Computed values

1. CuGeSi3 [P-3m1], gap: HSE06, wavelength: 365, period: 100, width: 30, height: 150: r²SCAN, with independent particles Re(ñ) of the film at 365 nm 4.43, 365 nm k value of the film 2.06